rock-salt PbTe by DFT-LDA → unit cell volume 258.0 Å³, number of atoms in the cell 8
rhombohedral BiInTe2 (R3m, #160) by SevenNet-0 (machine-learned potential) → cell volume V (hexagonal axes, 12 atoms) 431.8 Å³, volume per atom 35.98 Å³
orthorhombic ordered HgS0.25Se0.25Te0.5 (Amm2, #38) by GGA-PBEsol → unit-cell volume (16 atoms) 491.0 Å³
rhombohedral ClIP2Zn4 (R-3m, #166) by r²SCAN → cell volume V (hexagonal axes) 469.9 Å³, number of formula units Z 3
orthorhombic LaNi5Zn7 (Imm2, #44) by r²SCAN → unit cell volume 361.1 Å³, number of atoms in the cell 26
Nb by r²SCAN → cell volume 36.05 Å³, number of atoms in the cell 2
rhombohedral Be3Co2Ni2Si (R-3m, #166) by r²SCAN → unit-cell volume (hexagonal axes) 217.0 Å³, number of atoms in the cell 24, volume per atom 9.040 Å³
monoclinic MnPd (C2/m, #12) by GGA-PBEsol → unit-cell volume 56.13 Å³, number of atoms in the cell 4, volume per atom 14.03 Å³